Computed values

| compound | symmetry | theory | result |
|---|---|---|---|
| CaP2N4 | #4 | r2SCAN meta-GGA | unit cell volume (28 atoms) 320.9 Å³; volume per atom 11.46 Å³ |
| YTi2Si2 | #139 | DFT (PBE) | unit cell volume 184.6 Å³; number of atoms in the cell 10 |